* Fm-3m LaMg3(111) on R3m ZrCl2(0001): r²SCAN+rVV10 (remark: this method failed a lab check: work of separation) interfacial work of separation 0.52 J/m²
* AlBN2 (Pm), -0.75% biaxial strain in the (100) plane: r²SCAN+rVV10 volume 9.3 Å^3/atom
* UPtSn (P6̄2m), uniaxial [11̄00] strain of +1.5%, laterally clamped: LDA density of states within about 0.2 eV of the Fermi energy 2.663 states/eV per atom, DOS spin polarization near E_F 72.82 %, maximum local spin moment 2.189 μB
* CaMgIn₂ (P4/mmm): r²SCAN ε_1 at 633 nm -13, imaginary permittivity ε″ at 633 nm 12
* C₁₄H₁₅N₃O₅S₂ (P1): r²SCAN+rVV10 d_NN(H–N) 1.01 Å, d_NN(C–H) 1.08 Å, d_NN(O–N) 1.23 Å, d_NN(C–N) 1.32 Å, nearest-neighbour spacing d(C–C) 1.38 Å, d_NN(O–S) 1.45 Å
* LaGaOSe₂ (P4/nmm): WC (remark: doubtful: it includes the strain energy of another functional's geometry) ΔH_f -1.88 eV/atom
* BaCd2O3 (Pmmn): r²SCAN volume 16.1 Å^3/atom
* Sr₂Pt₂Zn (C2/c): r²SCAN width of the hyperbolic frequency range 0.00 eV, mean imaginary part of the interband dielectric function from 800 to 2500 nm 30
* ScAuZn (P6̄m2): r²SCAN abs(C_Q) for Zn 34.0 MHz, highest nuclear quadrupole resonance frequency of zinc 10.2 MHz
* AgCrNpO₆ (P3̄1c): r²SCAN+U on-site magnetic moment m_Ag -0.41 μB, on-site magnetic moment m_Cr 1.75 μB, on-site magnetic moment m_Np 1.16 μB, on-site magnetic moment m_O -0.19 μB
* Cs₄PbGe₃ (P4̄3n): HSE computed E_g 1.76 eV
* Y2C3 (I-43d): r²SCAN density 5.07 g/cm^3 [experiment: density = 5.09 g/cm³ (Pu2C3 type, X-ray density; prepared at 70 kbar, 1300 C, X-ray diffraction)]
* Tl₂CdGeTe₄ (I4̄2m): r²SCAN+rVV10 computed E_g 0.46 eV
* ZnV₂O₄ (I4₁/a): r²SCAN+U shifted to the HSE06 gap photon energy hν at the 1 per micron onset of direct absorption 2.94 eV, computed absorption edge offset above E_g 0.17 eV, photon energy hν at the 10 per micron onset of direct absorption 2.98 eV, optical absorption coefficient for vertical transitions at a wavelength of 589 nm 0.00 per μm, maximum theoretical PV efficiency for a 0.5-micrometer-thick absorber (direct absorption only) 4.5 %
* Rh2O3(II)-type Al₂O₃, substitutional molybdenum on the aluminum site, doped with 6.25% molybdenum: HSE computed widest DOS gap near the Fermi level E_F 3.822 eV, computed electronic gap between occupied and empty levels 3.822 eV, M_tot per cell 3 μB [experiment: undoped Al2O3 (phase not stated): band gap = 9.0 eV (approximate)]
* wurtzite-derived Mg₂SbN₃, antisite magnesium on the antimony sublattice: r²SCAN with HSE06 band edges (remark: further charges may be stable) no-phonon line energy for hole trapping by the defect in charge state 0 1.49 eV, relaxation energy E_rel (hole capture, initial charge 0) 0.76 eV, mean phonon energy ħω for hole capture at q = 0 76 meV, Huang–Rhys factor (lower bound) for hole capture in the 0 charge state 9.9, classical energy barrier for hole capture by multiphonon emission at charge 0 0.18 eV, photoluminescence peak energy for radiative recombination of a valence-band hole with the defect in charge state 0 0.73 eV